K3B6O10Cl (R3m), electrons; HSE06 + SOC; Seebeck coefficient at 600 K (doping 1e+18 per cm³) -503 μV/K; Seebeck coefficient at 600 K (doping 1e+19 per cm³) -308 μV/K; Seebeck coefficient at 600 K (doping 1e+20 per cm³) -131 μV/K
MnSbTe (P2_1/c, no. 14); r2SCAN+rVV10; states at the Fermi level per eV per atom of its element (Mn 3d) 0.15; states at the Fermi level per eV per atom of its element (Sb 5s) 0.015; states at the Fermi level per eV per atom of its element (Sb 5p) 0.36; states at the Fermi level per eV per atom of its element (Te 5s) 0.012; states at the Fermi level per eV per atom of its element (Te 5p) 0.17
HfNb3B4 (Pmm2, no. 25); r²SCAN; shear modulus 198 GPa; Young's modulus 471 GPa; Poisson ratio 0.19; density 8.84 g/cm³; hydrostatic bulk modulus 252 GPa; universal anisotropy index 0.10
melt-quenched amorphous Si0.75K0.25O1.63; r2SCAN+rVV10 (remark: a learned potential made the glass; the cells have voids; this method failed its lab check; its conductivities tend to be low); Allen-Feldman thermal conductivity (100 K) 0.355 W/(m K); Allen-Feldman thermal conductivity (150 K) 0.470 W/(m K); Allen-Feldman thermal conductivity (200 K) 0.551 W/(m K); Allen-Feldman thermal conductivity (250 K) 0.609 W/(m K); Allen-Feldman thermal conductivity (400 K) 0.715 W/(m K); Allen-Feldman thermal conductivity (500 K) 0.754 W/(m K)
LaZnGe (P6_3/mmc, no. 194); r²SCAN; interband ε2 (3 eV) 16; interband ε2 (5 eV) 10
ordered CuIn0.5Al0.5S2 (I-4, no. 82); r2SCAN + SOC (remark: The undoped crystal's own electrons and holes change the coefficient by 10 μV/K or more up to 10¹⁸ per cm³ at 900 K, and the second set's often at heavier doping and lower temperature too. Those values hang on the gap, and on giving electrons and holes the same relaxation time. r2SCAN usually makes a gap too narrow. HSE06 gives these bands a gap of 2.06 eV); undoped conductivity over relaxation time (900 K) 0.0082 ×10¹⁸ per Ω m s
melt-quenched amorphous O-La-Al (20 at.% La and 20 at.% Al, balance O), interstitial N (N_i), site-averaged; HSE06 (remark: this method missed its lab check; a learned potential made the glass); vertical level above valence band (charge 0 to +1) 0.51 eV; vertical level below conduction band (charge 0 to +1) 4.76 eV; vertical level above valence band (charge 0 to -1) 4.50 eV; vertical level below conduction band (charge 0 to -1) 0.76 eV; vertical level above valence band (charge -1 to 0) 0.76 eV; vertical level below conduction band (charge -1 to 0) 4.51 eV
delta-FeAl3Si2 (Pbcn, no. 60), 600 K; r²SCAN (remark: metallic, and in good metals electrons carry most of the heat; by r2SCAN, their part is 9.9 W/(m K) at 300 K; the lattice part leaves out scattering by electrons, so may be too high); lattice thermal conductivity 3.1 W/(m K); isotopically pure lattice thermal conductivity 3.1 W/(m K); lattice thermal conductivity in 100 nm grains 2.6 W/(m K); lattice thermal diffusivity 1.1 mm²/s; isochoric heat capacity 2.80 MJ/(m³ K); heat capacity weighted anharmonic linewidth percent of frequency 3.5